crystal & space group & functional & result \\
\hline
NbNiGe$_2$Si$_2$ & #5 & PET-OMat-S (machine-learned potential) & volume of the unit cell 180.2 Å³; number of formula units Z 2 \\
Ta5Mo & Cmmm & PET-OMat-S (machine-learned potential) & unit cell volume (12 atoms) 213.4 Å³; volume per atom 17.78 Å³ \\
B2 YZn & - & DFT (r2SCAN) & unit cell volume (Z = 1) 45.29 Å³ \\
γ-TiH & #131 & DFT-PBEsol & unit-cell volume (Z = 2) 38.66 Å³ \\